Computed values

formula; symmetry; theory; result
PtAu4Ag4; I4/mmm; DFT-PBEsol; "volume of the conventional unit cell 297.5 Å³; number of formula units Z 2"
ordered Cd₀.₇₅Zn₀.₂₅S; #160; PET-OMat-S (machine-learned potential); "unit-cell volume (hexagonal axes) 591.1 Å³; number of atoms in the cell 24"
Sr3ZnTa2O9; P-3m1; DFT (r2SCAN); "unit cell volume 194.1 Å³; number of formula units Z 1"
anti-CdI2-type Ta₂C; -; PET-MAD-S 1.6 (machine-learned potential); "unit cell volume 41.47 Å³; number of formula units Z 1"